DFT results

[r2SCAN] europium palladium silicide (EuPdSi) in P2₁3: field gradient Vzz (Eu) = 0.12 ×10²¹ V/m², field gradient's asymmetry (Eu) = 0.00, quadrupole coupling size (Eu) = 2.54 MHz, highest NQR line (Eu) = 0.763 MHz, field gradient Vzz (Pd) = 9.54 ×10²¹ V/m², field gradient's asymmetry (Pd) = 0.00
[r2SCAN] VPO₅ in C2/c: energy of formation = -2.14 eV per atom [lab value: VPO5 (phase not stated): formation enthalpy -2.4556 eV/atom (298 K)]
[r2SCAN] yttrium cadmium phosphide (YCd₃P₃) in P6₃/mmc: energy of formation = -0.62 eV per atom
[PBE0] CsHf₂Sb₃O₁₂ in R-3c: energy of formation = -2.07 eV per atom